Calculated properties

scandium iron phosphide (Sc<sub>3</sub>Fe<sub>4</sub>P<sub>4</sub>) [Immm] by DFT-r2SCAN → E above hull 73 meV atom⁻¹, atomization energy per atom 4.97 eV atom⁻¹, total density of states (TDOS) at E<sub>F</sub> 0.57 per eV per atom, unrenormalized Sommerfeld coefficient γ<sub>0</sub> 14.9 mJ/(mol K²), D<sub>calc</sub> 5.21 g/cm3
rubidium cadmium zinc fluoride (Rb<sub>2</sub>CdZn<sub>3</sub>F<sub>12</sub>) [R-3m] by DFT-r2SCAN → E above hull 19 meV atom⁻¹, atomization energy per atom 3.39 eV atom⁻¹, total density of states (TDOS) at E<sub>F</sub> 0.25 per eV per atom, unrenormalized Sommerfeld coefficient γ<sub>0</sub> 10.6 mJ/(mol K²), D<sub>calc</sub> 4.23 g/cm3
Li<sub>4</sub>MgPt<sub>2</sub>In intermetallic [P-4m2] by DFT-r2SCAN → E above hull 6 meV atom⁻¹, atomization energy per atom 3.31 eV atom⁻¹, total density of states (TDOS) at E<sub>F</sub> 0.31 per eV per atom, unrenormalized Sommerfeld coefficient γ<sub>0</sub> 5.92 mJ/(mol K²), D<sub>calc</sub> 7.45 g/cm3, energy of formation including the spin-orbit interaction -0.565 eV atom⁻¹
scandium antimonide (Sc<sub>3</sub>Sb<sub>2</sub>) [Pnma] by DFT-r2SCAN → E above hull 42 meV atom⁻¹, atomization energy per atom 4.40 eV atom⁻¹, total density of states (TDOS) at E<sub>F</sub> 0.68 per eV per atom, unrenormalized Sommerfeld coefficient γ<sub>0</sub> 8.05 mJ/(mol K²), D<sub>calc</sub> 5.10 g/cm3, energy of formation including the spin-orbit interaction -0.961 eV atom⁻¹